Calculated properties

MgCu6Al8 [R-3] by r²SCAN → elastic constant (C11) 199 GPa, elastic constant (C12) 71.9 GPa, elastic constant (C13) 47.1 GPa, elastic constant (C33) 264 GPa, elastic constant (C44) 56.3 GPa, elastic constant (C14) -0.6 GPa
Cr₂GaO₈Rb [#12] by r²SCAN → elastic constant (C11) 48.7 GPa, elastic constant (C12) 25.9 GPa, elastic constant (C13) 7.6 GPa, elastic constant (C22) 136 GPa, elastic constant (C23) 25.9 GPa, elastic constant (C33) 47.0 GPa
ScSe₂ [#2] by r²SCAN+rVV10 → elastic constant (C45) 5.7 GPa, elastic constant (C46) -7.7 GPa, elastic constant (C56) 5.1 GPa
C₄NiSr₃ [#12] by r²SCAN → elastic constant (C44) 30.7 GPa, elastic constant (C55) 37.7 GPa, elastic constant (C66) 16.0 GPa, elastic constant (C15) -37.0 GPa, elastic constant (C25) 17.2 GPa, elastic constant (C35) 17.2 GPa
Ce₂Cl₂O₇Ta₂ [#12] by r²SCAN+U → elastic constant (C46) 1.4 GPa
C₂GaGeZr₄ [#187] by r²SCAN → elastic constant (C11) 274 GPa, elastic constant (C12) 80.4 GPa, elastic constant (C13) 84.7 GPa, elastic constant (C33) 251 GPa, elastic constant (C44) 98.1 GPa
AsBa₃S [#11] by r²SCAN+rVV10 → elastic constant (C44) 6.6 GPa, elastic constant (C55) 15.1 GPa, elastic constant (C66) 27.3 GPa, elastic constant (C15) 1.1 GPa, elastic constant (C25) -0.1 GPa, elastic constant (C35) 1.3 GPa
Sr2Rh12Ge7 [P-6] by r²SCAN → elastic constant (C11) 244 GPa, elastic constant (C12) 134 GPa, elastic constant (C13) 133 GPa, elastic constant (C33) 229 GPa, elastic constant (C44) 88.3 GPa